Computed values

At the r²SCAN level, tetragonal Zr₂TaPt [P4/mmm] shows a resistivity–mean free path product along the worst axis of 13.4 ×10⁻¹⁶ Ω m². At the r2SCAN+rVV10 level, monoclinic CrGeS₃ [P2₁/m] (temperature: 300 K) shows a κ_L of 8.3 W/(m K), a monoisotopic lattice thermal conductivity of 8.5 W/(m K), a κ_ph with boundary scattering for 100 nm grains of 5.4 W/(m K), a phonon thermal diffusivity of 4.2 mm²/s, a constant-volume volumetric heat capacity ρc_v of 1.98 MJ/(m³ K) and a heat-capacity-weighted mean anharmonic linewidth relative to frequency (%) of 0.88. At the r²SCAN level, monoclinic KBe₂B₃O₇ [C2/c] shows a B_0 of 60 GPa. At the r2SCAN+rVV10 level, fcc Cu (100) grown on cubic SiGe (110) (remark: this method failed a lab check: work of separation) shows a work of separation of 2.48 J/m2.